{"formula": "Cu4Rh3Zr2", "sg": "C2/m, monoclinic", "xc": "r²SCAN", "bare Drude plasma energy [eV]": 3.34, "lowest principal unscreened plasma frequency [eV]": 3.24, "lowest plasmon frequency [eV]": 13.20, "solar energy absorption of an opaque layer [%]": 43, "fraction of daylight transmitted by a 10-nm-thick film [%]": 17, "spectral width of the hyperbolic regime [eV]": 0.00}
{"formula": "Pu2CoNaO8", "sg": "Cmmm, orthorhombic", "xc": "r²SCAN", "electronic density of states N(EF) with SO coupling [per eV per atom]": 0.05}
{"formula": "rocksalt magnesium monosulfide", "sg": "Fm-3m, cubic", "case": "missing sulfur atom", "xc": "r2SCAN with HSE06 band edges", "remark": "further charges may be stable", "double donor level (2+/1+) above Ev [eV]": 2.09, "double donor level (2+/1+) below Ec [eV]": 1.71, "donor level (1+/0) above Ev [eV]": 2.63, "donor level (1+/0) below Ec [eV]": 1.18}
{"formula": "BiSF", "sg": "P3m1, trigonal", "xc": "r2SCAN+rVV10", "m*_DOS (electrons) [m0]": 0.43, "effective DOS Nc (T = 300 K) [cm^-3]": 7e+18, "E_CB2 − E_CB1 [eV]": 2.17, "effective mass of a hole (m*h) [m0]": 0.99, "hole density-of-states effective mass [m0]": 2.7, "effective valence band density of states (300 K) [cm^-3]": 1.1e+20}
{"formula": "PdSbF6", "sg": "Fm-3m", "xc": "r²SCAN", "logarithmic volume derivative of the magnetic moment": -2.72, "hydrostatic bulk modulus [GPa]": 43.1}
{"formula": "LaIrPt", "sg": "Imma", "xc": "r²SCAN", "stiffness matrix element C44 [GPa]": 29.4, "stiffness matrix element C55 [GPa]": 41.2, "stiffness matrix element C66 [GPa]": 30.1}
{"formula": "C15H10O2", "sg": "P-1, triclinic", "case": "at a pressure of 1 GPa", "xc": "DD-r2SCANH", "theoretical band-gap energy [eV]": 3.3}
{"formula": "MgCN2", "sg": "R-3m", "xc": "r²SCAN", "αV/3 at 1000 K [10⁻⁶/K]": 13.6}